Computed values

- BaSrZnAs₂ in Cmc2₁: PET-OMat-S (machine-learned potential) bulk modulus 38 GPa
- La₂ZrSe₅ in Pnma: r2SCAN+rVV10 bulk modulus 71 GPa
- ScHf₆N₈ in Fm3̄m: r2SCAN meta-GGA bulk modulus 254 GPa
- Sc₂Pt₉Zn in P4/mmm: r2SCAN meta-GGA bulk modulus 223 GPa
- Sc₅Ti in Cmmm: r2SCAN meta-GGA bulk modulus 60 GPa
- Pt2PdAl in P4/mbm: EAM (force field) (remark: doubtful) bulk modulus 229 GPa
- Ho₃MnNi₄Sb₄ in P4̄3m: r2SCAN meta-GGA bulk modulus 101 GPa
- Al₄BCP in Imma: r2SCAN meta-GGA bulk modulus 126 GPa